Simulation summary

crystal & symmetry & theory & unit cell volume (12 atoms) [Å³] \\
\hline
ordered Ba₀.₅Ca₀.₅BiSb & Cm, #8 & PET-OMAD-S (machine-learned potential) & 401.8 \\